Simulation summary

cubic TiCu4Se4 (space group P-43m)
functional: PBE
net magnetic moment: 0.00 μB/formula unit

tetragonal CuCaF4 (space group I4/mcm)
functional: r2SCAN+rVV10
net magnetic moment: 0.00 μB/formula unit

tetragonal RhRbSb (space group P4/nmm)
functional: PBE
net magnetic moment: 0.00 μB/formula unit

orthorhombic HgBa2Sb2 (space group Ibam)
functional: r2SCAN
net magnetic moment: 0.00 μB/formula unit

AlGe5 (space group Imm2)
functional: r2SCAN
net magnetic moment: 0.00 μB/formula unit

triclinic Co4Pt7 (space group P-1)
functional: r2SCAN
remark: another spin order may be lower
net magnetic moment: 10.69 μB/formula unit

Cs2Ta2W9S22 (space group Amm2)
functional: optB88-vdW
net magnetic moment: 0.00 μB/formula unit

TlO(NO3) (space group Pcca)
functional: r2SCAN+rVV10
net magnetic moment: 0.00 μB/formula unit